Computed values

MgInCr4Se8 (space group #216) was studied in r2SCAN + spin-orbit coupling, where its orbital moments (spins along a, Cr) equals -0.006 μB.

Ti3CrB4 (space group #6) was studied in r2SCAN + spin-orbit coupling, where its orbital moments (spins along b, Cr) equals -0.008 μB.

Within r2SCAN + spin-orbit coupling, Co2Ni3 (space group #139) is found to have an orbital moments (spins along c, Co) of 0.080 μB and an orbital moments (spins along a, Co) of 0.067 μB.

Within r2SCAN + spin-orbit coupling, Li4CoGeO6 (space group #5) is found to have an orbital moments (spins along [1 0 −0.87], Co) of -0.004 μB and an orbital moments (spins along [0.96 0 1], Co) of 0.048 μB.

HfFePt2 (space group #123) was studied in r2SCAN + spin-orbit coupling, where its orbital moments (spins along c, Fe) equals 0.072 μB and its orbital moments (spins along a, Pt) equals 0.017 μB.

TiCo2Sn2 (space group #59) was studied in r2SCAN + spin-orbit coupling, where its orbital moments (spins along a, Ti) equals -0.006 μB and its orbital moments (spins along b, Ti) equals -0.003 μB.

Within r2SCAN + spin-orbit coupling, Cu4BrCl5 (space group #59) is found to have an orbital moments (spins along a, Br) of 0.004 μB and an orbital moments (spins along c, Br) of 0.005 μB.

Within r2SCAN + spin-orbit coupling, Fe8Ni2Ge (space group #12) is found to have an orbital moments (spins along b, Ni) of 0.059 μB.